At the r2SCAN+U level, ilmenite-type NiMnO3 [R-3] shows a unit cell volume (hexagonal axes) of 284.1 Å³ and a number of formula units Z of 6.
According to r2SCAN meta-GGA, CdHg4S2Se3 [Cm, No. 8] has a unit cell volume of 561.3 Å³ and a number of atoms in the cell of 20.
According to r2SCAN+rVV10, Tc3Ge3As4 [R-3m, No. 166] has a unit cell volume (hexagonal axes) of 1002 Å³ and a number of atoms in the cell of 60.
According to vdW-DF-cx, Pb4S3I2 [R-3m] has a unit cell volume (hexagonal axes, 27 atoms) of 825.9 Å³.
At the r2SCAN+D3(BJ) level, TiMoN [P4/nmm] shows a unit cell volume of 69.91 Å³ and a number of atoms in the cell of 6.
At the Stillinger-Weber (force field) level, HgCdSTe [P3m1, No. 156] shows a unit cell volume of 116.5 Å³, a number of formula units Z of 1 and a volume per atom of 29.11 Å³.
According to DFT (PBEsol), In3S4 [C2/m, No. 12] has a unit cell volume (Z = 2) of 317.6 Å³.
At the PET-MAD-S 1.6 (machine-learned potential) level, Hg2MgZnSe4 [C2, No. 5] shows a unit cell volume of 431.2 Å³ and a number of formula units Z of 2.
At the MACE-MPA-0 (machine-learned potential) level, Zr3Co3ZnHg2 [Amm2, No. 38] shows a unit cell volume of 305.7 Å³ and a number of formula units Z of 2.
At the DFT (PBEsol) level, AcSnN [C2/m] shows a unit cell volume (12 atoms) of 287.5 Å³.
According to vdW-DF-cx, CuGaI4 [Pban] has a unit cell volume of 410.6 Å³ and a number of formula units Z of 2.
According to DFT (PBEsol), KIBr2 [R-3m, No. 166] has a unit cell volume (hexagonal axes, Z = 3) of 576.7 Å³ and a volume per atom of 48.06 Å³.
At the r2SCAN meta-GGA level, NaTiO2 [P63/mmc, No. 194] shows a unit cell volume (Z = 2) of 85.44 Å³ and a volume per atom of 10.68 Å³.
At the r2SCAN+D4 level, ZrTiTe [P4/nmm, No. 129] shows a unit cell volume (6 atoms) of 141.1 Å³.
At the PET-OMAD-S (machine-learned potential) level, NaYW2O8 [I-4] shows a unit cell volume of 300.3 Å³ and a number of atoms in the cell of 24.
At the r2SCAN meta-GGA level, Nb2WB2 [P4/mbm, No. 127] shows a unit cell volume of 122.6 Å³ and a number of atoms in the cell of 10.
At the r2SCAN meta-GGA level, CsBaH3 [Pm-3m, No. 221] shows a unit cell volume of 139.3 Å³ and a number of formula units Z of 1.
According to TPSS, wurtzite AlSb [P63mc, No. 186] has a unit cell volume of 119.6 Å³ and a number of formula units Z of 2.
At the HSE06 hybrid DFT level, BaIrRhC2 [I-4m2, No. 119] shows a unit cell volume (10 atoms) of 159.3 Å³.
According to PET-OMAD-S+D3(BJ) (machine-learned potential), SnO2 [P3221] has a unit cell volume (Z = 3) of 134.9 Å³ and a volume per atom of 14.99 Å³.
At the r2SCAN+rVV10 level, Sn2As [P-3m1, No. 164] shows a unit cell volume (Z = 1) of 76.26 Å³.
According to PET-OMat-S (machine-learned potential), MnFePtCo [Pmmm, No. 47] has a unit cell volume of 46.18 Å³ and a number of formula units Z of 1.
According to DFT-LDA, AuCu4Sb [F-43m] has a unit cell volume (24 atoms) of 326.9 Å³ and a volume per atom of 13.62 Å³.
According to DFT (PBEsol), NiSi2 [P4/mmm] has a unit cell volume of 38.82 Å³ and a number of atoms in the cell of 3.